DFT results

[DFT (r2SCAN)] Al3Sr3Zn2 (No. 63): distance to the convex hull = 24 meV atom⁻¹, cohesive energy of the solid = 2.65 eV/atom, density of states at the Fermi level = 0.56 per eV per atom, Sommerfeld parameter γ from the bare DOS at EF = 10.56 mJ/(mol K²), theoretical density = 3.67 g/cc
[PBEsol+DMFT] μ-Co7Nb6 (No. 166), -2% [0001] uniaxial strain: electronic specific heat coefficient = 54.03 mJ/(mol K²)
[a learned potential, harmonic, at constant volume, without any electrons' part, on a structure that the potential relaxed and DFT didn't] ordered In0.5Ga0.5Pb (No. 129): harmonic vibrational heat capacity at T = 298 K using a machine-learning force field (MLFF) = 49.4 J/(mol K)
[r²SCAN+rVV10] Mn2Ra3S6 (No. 139): distance to the convex hull = 40 meV atom⁻¹, cohesive energy of the solid = 4.46 eV/atom, density of states at the Fermi level = 0.33 per eV per atom, Sommerfeld parameter γ from the bare DOS at EF = 8.7 mJ/(mol K²), theoretical density = 5.57 g/cc, heat of formation with spin-orbit effects included = -1.700 eV/atom
[PBEsol+DMFT] Co2N (Pnnm): electronic specific heat coefficient = 14.898 mJ/(mol K²)
[DFT (r2SCAN)] Ni5Pt (Amm2): distance to the convex hull = 81 meV atom⁻¹, cohesive energy of the solid = 4.80 eV/atom, density of states at the Fermi level = 1.27 per eV per atom, Sommerfeld parameter γ from the bare DOS at EF = 17.94 mJ/(mol K²), theoretical density = 11.71 g/cc, heat of formation with spin-orbit effects included = 0.021 eV/atom
[DFT (r2SCAN)] Nb14RhW (No. 65): distance to the convex hull = 13 meV atom⁻¹, cohesive energy of the solid = 6.55 eV/atom, density of states at the Fermi level = 0.95 per eV per atom, Sommerfeld parameter γ from the bare DOS at EF = 36.0 mJ/(mol K²), theoretical density = 9.40 g/cc, heat of formation with spin-orbit effects included = -0.082 eV/atom
[DFT (r2SCAN)] cesium hexatantalate (Cs8Ta6O19) (No. 87): CV,m at 50 K = 231 J/(mol K), CV,m at 100 K = 376 J/(mol K), CV,m at 200 K = 561 J/(mol K), CV,m at 298 K = 663 J/(mol K), CV,m at 600 K = 772 J/(mol K), CV,m at 1000 K = 802 J/(mol K)
[DFT (r2SCAN)] B4Co4Hf (No. 86): distance to the convex hull = 51 meV atom⁻¹, cohesive energy of the solid = 5.99 eV/atom, density of states at the Fermi level = 0.21 per eV per atom, Sommerfeld parameter γ from the bare DOS at EF = 4.32 mJ/(mol K²), theoretical density = 9.26 g/cc, heat of formation with spin-orbit effects included = -0.433 eV/atom
[DFT (r2SCAN)] AlAu5Ca (No. 119): distance to the convex hull = 13 meV atom⁻¹, cohesive energy of the solid = 3.77 eV/atom, density of states at the Fermi level = 0.33 per eV per atom, Sommerfeld parameter γ from the bare DOS at EF = 5.46 mJ/(mol K²), theoretical density = 13.21 g/cc, heat of formation with spin-orbit effects included = -0.527 eV/atom
[DFT (r2SCAN)] Pt3Sn with 7 of 15 Pt atoms replaced by Cu (remark: it fails the test of stability): reaction volume change ΔV/V0 (elements → compound) = -10.1 %, ΔHf = -0.295 eV/atom, reaction energy for formation from competing phases = 0.12 eV/atom
[r²SCAN+rVV10] Cr4CuInTe8 (No. 216): distance to the convex hull = 3 meV atom⁻¹, cohesive energy of the solid = 3.40 eV/atom, density of states at the Fermi level = 0.06 per eV per atom, Sommerfeld parameter γ from the bare DOS at EF = 2.0 mJ/(mol K²), theoretical density = 6.25 g/cc, heat of formation with spin-orbit effects included = -0.411 eV/atom
[DFT (r2SCAN)] B2CsPt2 (No. 12): distance to the convex hull = 0.0 meV atom⁻¹, cohesive energy of the solid = 5.31 eV/atom, density of states at the Fermi level = 0.19 per eV per atom, Sommerfeld parameter γ from the bare DOS at EF = 2.25 mJ/(mol K²), theoretical density = 8.07 g/cc, heat of formation with spin-orbit effects included = -0.415 eV/atom
[DFT (r2SCAN)] RhSc3Y (No. 59): distance to the convex hull = 105 meV atom⁻¹, cohesive energy of the solid = 4.67 eV/atom, density of states at the Fermi level = 0.98 per eV per atom, Sommerfeld parameter γ from the bare DOS at EF = 11.60 mJ/(mol K²), theoretical density = 4.62 g/cc
[r²SCAN, harmonic] C16Ta8TiTm7 (No. 2): high-to-low edge ratio of the lowest-lying vibrational band gap at the r2SCAN level (1 if no gap opens) = 1.06, DFT-r2SCAN zero point energy = 65.5 meV atom⁻¹, vib. entropy (298 K, r2SCAN) = 669 J/(mol K)
[PBEsol+DMFT] WPt2Ni (I4/mmm): electronic specific heat coefficient = 6.632 mJ/(mol K²)
[DFT (r2SCAN)] CuGe2La3 (No. 62): distance to the convex hull = 28 meV atom⁻¹, cohesive energy of the solid = 4.67 eV/atom, density of states at the Fermi level = 0.42 per eV per atom, Sommerfeld parameter γ from the bare DOS at EF = 5.88 mJ/(mol K²), theoretical density = 6.44 g/cc
[DFT (r2SCAN)] Ag6Al6Ca (No. 71): distance to the convex hull = 12 meV atom⁻¹, cohesive energy of the solid = 3.30 eV/atom, density of states at the Fermi level = 0.23 per eV per atom, Sommerfeld parameter γ from the bare DOS at EF = 7.0 mJ/(mol K²), theoretical density = 6.18 g/cc
[DFT (r2SCAN)] As3La2Rh4Ti (No. 115): distance to the convex hull = 100 meV atom⁻¹, cohesive energy of the solid = 5.36 eV/atom, density of states at the Fermi level = 0.62 per eV per atom, Sommerfeld parameter γ from the bare DOS at EF = 14.5 mJ/(mol K²), theoretical density = 8.63 g/cc
[DFT (r2SCAN)] Mn2S4Si olivine: CV,m at 50 K = 35.7 J/(mol K), CV,m at 100 K = 86.8 J/(mol K), CV,m at 200 K = 135.1 J/(mol K), CV,m at 298 K = 153.3 J/(mol K), CV,m at 600 K = 168.7 J/(mol K), CV,m at 1000 K = 172.2 J/(mol K)
[DFT (r2SCAN)] Al4Cu2Ti3 (No. 12): distance to the convex hull = 48 meV atom⁻¹, cohesive energy of the solid = 4.40 eV/atom, density of states at the Fermi level = 0.57 per eV per atom, Sommerfeld parameter γ from the bare DOS at EF = 12.06 mJ/(mol K²), theoretical density = 4.67 g/cc
[DFT (r2SCAN)] Fe2Ge3Sc3 (No. 63): distance to the convex hull = 53 meV atom⁻¹, cohesive energy of the solid = 4.75 eV/atom, density of states at the Fermi level = 0.42 per eV per atom, Sommerfeld parameter γ from the bare DOS at EF = 8.00 mJ/(mol K²), theoretical density = 5.65 g/cc
[DFT (PBEsol)] quaternary Heusler AlCoFeTi: lowest optical-branch frequency at the BZ center (negative for an imaginary mode) = 276.7 cm^-1, average linear thermal expansion coefficient at 300 K = 7.510 ppm/K, Grüneisen coefficient at a temperature of 300 K = 1.536, Cp at 300 K = 87.24 J/(mol K), absolute entropy at 298.15 K = 84.60 J/(mol K)
[DFT (r2SCAN)] Ir2La3PtZn3 (No. 189): distance to the convex hull = 10 meV atom⁻¹, cohesive energy of the solid = 4.78 eV/atom, density of states at the Fermi level = 0.52 per eV per atom, Sommerfeld parameter γ from the bare DOS at EF = 11.16 mJ/(mol K²), theoretical density = 10.44 g/cc, heat of formation with spin-orbit effects included = -0.743 eV/atom